At the r2SCAN meta-GGA level, LiLa₂O₆As (space group P2/c, No. 13) shows a rigidity modulus of 41 GPa and an E-modulus of 108 GPa.
According to r2SCAN meta-GGA, zinc-blende MgS has a rigidity modulus of 21 GPa and an E-modulus of 57 GPa.
At the r2SCAN meta-GGA level, GaZn₄Ca₂Ge₃ (space group P-4m2, No. 115) shows a rigidity modulus of 28.6 GPa, an E-modulus of 75.5 GPa, a Poisson's ratio of 0.32, a theoretical density of 5.53 g/cm3 and a hydrostatic bulk modulus of 69.5 GPa.
At the DFT (PBEsol) level, Y₃Ge₅ (space group Fdd2, No. 43) shows a rigidity modulus of 51 GPa and an E-modulus of 127 GPa.
At the r2SCAN meta-GGA level, CuNbO3 (space group R-3c) shows a rigidity modulus of 60.5 GPa, an E-modulus of 167 GPa, a Poisson's ratio of 0.38, a theoretical density of 6.16 g/cm3, a hydrostatic bulk modulus of 227 GPa and an A^U of 3.0.
At the r2SCAN meta-GGA level, Pt4AgZn5 (space group P4/mmm) shows a rigidity modulus of 60.8 GPa, an E-modulus of 162 GPa, a Poisson's ratio of 0.34, a theoretical density of 13.9 g/cm3, a hydrostatic bulk modulus of 164 GPa and an A^U of 0.72.
According to r2SCAN meta-GGA, Sn₈Au₂Pt (space group C2/m, No. 12) has a rigidity modulus of 16.4 GPa, an E-modulus of 45.3 GPa, a Poisson's ratio of 0.38, a theoretical density of 9.22 g/cm3, a hydrostatic bulk modulus of 59.6 GPa and an A^U of 4.9.
According to r2SCAN meta-GGA, Sn₂In₂O₇ (space group Fd-3m, No. 227) has a rigidity modulus of 80.8 GPa, an E-modulus of 212 GPa, a Poisson's ratio of 0.31, a theoretical density of 7.17 g/cm3, a hydrostatic bulk modulus of 187 GPa and an A^U of 0.64.
At the r2SCAN meta-GGA level, VZnN₂ (space group I-42d, No. 122) shows a rigidity modulus of 58 GPa and an E-modulus of 157 GPa.
At the r2SCAN+rVV10 level, HgCdTe2 (space group Pmn21) shows a rigidity modulus of 12.9 GPa, an E-modulus of 35.1 GPa, a Poisson's ratio of 0.36, a theoretical density of 6.80 g/cm3, a hydrostatic bulk modulus of 42.6 GPa and an A^U of 0.35.
According to r2SCAN meta-GGA, TaScP₂ (space group R3m, No. 160) has a rigidity modulus of 92.2 GPa, an E-modulus of 229 GPa, a Poisson's ratio of 0.24, a theoretical density of 6.98 g/cm3, a hydrostatic bulk modulus of 146 GPa and an A^U of 0.38.
According to r2SCAN meta-GGA, AgY₃N (space group Imma, No. 74) has a rigidity modulus of 45.7 GPa, an E-modulus of 117 GPa, a Poisson's ratio of 0.28, a theoretical density of 5.96 g/cm3, a hydrostatic bulk modulus of 89.7 GPa and an A^U of 0.14.
At the r2SCAN+U level, InFeF₆ (space group R-3, No. 148) shows a rigidity modulus of 29.0 GPa, an E-modulus of 61.5 GPa, a Poisson's ratio of 0.06, a theoretical density of 4.34 g/cm3, a hydrostatic bulk modulus of 18.0 GPa and an A^U of 4.3.
At the r2SCAN+rVV10 level, BaSb₂F₁₂ (space group P-1, No. 2) shows a rigidity modulus of 17.3 GPa, an E-modulus of 42.9 GPa, a Poisson's ratio of 0.24, a theoretical density of 4.86 g/cm3, a hydrostatic bulk modulus of 27.5 GPa and an A^U of 0.80.
At the r2SCAN meta-GGA level, CrAuS₂ (space group R-3m, No. 166) shows a rigidity modulus of 32 GPa and an E-modulus of 87 GPa.
At the r2SCAN+rVV10 level, Sb₂S (space group P-3m1, No. 164) shows a rigidity modulus of 21.4 GPa, an E-modulus of 53.6 GPa, a Poisson's ratio of 0.25, a theoretical density of 5.57 g/cm3, a hydrostatic bulk modulus of 28.6 GPa and an A^U of 3.0.